Computed values

Crystal  Symmetry  Functional  Magnetic moment per formula unit [μB]
AuSiBi  #198  DFT-r2SCAN  0.00
Sr3Pt2O7  #36  DFT-r2SCAN  0.00